Computed values

Calculations on KNaCa2Cl2Br4 (space group Amm2) with PBEsol (remark: without LO-TO splitting) yield a highest zone-center phonon of 236 cm⁻¹.
With HSE06+D3(BJ), we obtain for H5AsCl2 (space group Imm2) (remark: without LO-TO splitting) a highest zone-center phonon of 2231 cm⁻¹.
Calculations on lanthanum copper silicide (LaCu$_2$Si) (space group R$\bar{3}$m) with PBEsol (remark: without LO-TO splitting) yield a highest zone-center phonon of 337 cm⁻¹.
With r2SCAN, we obtain for Ga$_2$Al$_2$N$_3$As (space group Cmm2) (remark: without LO-TO splitting) a highest zone-center phonon of 587 cm⁻¹.
With r2SCAN, we obtain for TiSiO4 (space group P63mc) (remark: without LO-TO splitting) a highest zone-center phonon of 1149 cm⁻¹.
Calculations on AlSbF$_6$ (space group C2/m) with PBEsol (remark: without LO-TO splitting) yield a highest zone-center phonon of 600 cm⁻¹.
With r²SCAN+U, we obtain for SrCaMnTiO$_6$ (space group Pma2) (remark: has imaginary modes; without LO-TO splitting) a highest zone-center phonon of 861 cm⁻¹.
Calculations on Ba$_2$Mg$_2$SeS$_3$ (space group Pmm2) with r2SCAN (remark: without LO-TO splitting) yield a highest zone-center phonon of 334 cm⁻¹.